Calculated properties

PET-MAD-S 1.6 (machine-learned potential) gives BeAgAuGeS₄ in I4̄, No. 82 a unit cell volume of 312.2 Å³ and a number of atoms in the cell of 16.

r²SCAN gives lutetium nickel boride (LuNi₃B₂) in P6/mmm, No. 191 a unit cell volume (Z = 1) of 64.26 Å³.